First-principles data

r²SCAN+rVV10 gives Ca2CuZn2Sb3 [No. 194] a mean Bader charge on calcium atoms of 1.42 e, a mean Bader charge on copper atoms of -0.27 e, a mean Bader charge on zinc atoms of 0.38 e and a mean Bader charge on antimony atoms of -1.11 e.
r²SCAN+rVV10 gives BaAgSn2S6 [No. 15] a mean Bader charge on silver atoms of 0.56 e, a mean Bader charge on barium atoms of 1.56 e, a mean Bader charge on tin atoms of 1.63 e and a mean Bader charge on sulfur atoms of -0.90 e.
r2SCAN meta-GGA gives Rb2PdF6 [P63mc] a mean Bader charge on rubidium atoms of 0.93 e, a mean Bader charge on palladium atoms of 1.86 e and a mean Bader charge on fluorine atoms of -0.62 e.
r2SCAN meta-GGA predicts that La3Pd2Zn2Ge4 [No. 71] has a mean Bader charge on lanthanum atoms of 1.58 e, a mean Bader charge on palladium atoms of -0.93 e, a mean Bader charge on zinc atoms of 0.07 e and a mean Bader charge on germanium atoms of -0.76 e.
r2SCAN meta-GGA predicts that ScTaRu [No. 139] has a mean Bader charge on scandium atoms of 1.13 e, a mean Bader charge on tantalum atoms of 0.65 e and a mean Bader charge on ruthenium atoms of -1.78 e.
r2SCAN meta-GGA predicts that Ba3Pd3Cu [C2/m] has a mean Bader charge on barium atoms of 1.16 e, a mean Bader charge on palladium atoms of -1.06 e and a mean Bader charge on copper atoms of -0.29 e.
r²SCAN+rVV10 predicts that Ca2GeTe4 [Pnma] has a mean Bader charge on calcium atoms of 1.47 e, a mean Bader charge on germanium atoms of 0.51 e and a mean Bader charge on tellurium atoms of -0.86 e.
r²SCAN+U predicts that Rb3U2NpO9 [No. 164] has a mean Bader charge on rubidium atoms of 0.84 e, a mean Bader charge on uranium atoms of 2.83 e, a mean Bader charge on neptunium atoms of 2.72 e and a mean Bader charge on oxygen atoms of -1.21 e.
r²SCAN+U gives TlPu(AsO4)2 [No. 12] a mean Bader charge on thallium atoms of 0.89 e, a mean Bader charge on plutonium atoms of 2.77 e, a mean Bader charge on arsenic atoms of 2.81 e and a mean Bader charge on oxygen atoms of -1.16 e.
r2SCAN meta-GGA gives YCr4Al8 [No. 139] a mean Bader charge on yttrium atoms of 1.60 e, a mean Bader charge on chromium atoms of -0.52 e and a mean Bader charge on aluminum atoms of 0.06 e.
r²SCAN+rVV10 gives BaTiTe3 [No. 20] a mean Bader charge on barium atoms of 1.48 e, a mean Bader charge on titanium atoms of 1.47 e and a mean Bader charge on tellurium atoms of -0.98 e.
r2SCAN meta-GGA gives PrPdSn [No. 62] a mean Bader charge on praseodymium atoms of 1.52 e, a mean Bader charge on palladium atoms of -1.09 e and a mean Bader charge on tin atoms of -0.43 e.
r2SCAN meta-GGA gives Zr2CuAl3 [No. 166] a mean Bader charge on zirconium atoms of 1.05 e, a mean Bader charge on copper atoms of -1.63 e and a mean Bader charge on aluminum atoms of -0.16 e.
r2SCAN meta-GGA gives HfZr3Sb2 [No. 115] a mean Bader charge on hafnium atoms of 0.55 e, a mean Bader charge on zirconium atoms of 1.04 e and a mean Bader charge on antimony atoms of -1.84 e.
r²SCAN+rVV10 gives Cs2HgAlBr5 [No. 107] a mean Bader charge on cesium atoms of 0.85 e, a mean Bader charge on mercury atoms of -0.01 e, a mean Bader charge on aluminum atoms of 2.34 e and a mean Bader charge on bromine atoms of -0.80 e.
r2SCAN meta-GGA gives HfNb3O6 [No. 148] a mean Bader charge on hafnium atoms of 2.69 e, a mean Bader charge on niobium atoms of 1.72 e and a mean Bader charge on oxygen atoms of -1.31 e.